## monoclinic K₂CrF₅ (C2/m, No. 12)
r2SCAN results
calculated gap between filled and empty bands at the mesh's k-points, which can be wider than the band gap (0 if under 0.1 eV): 3.21 eV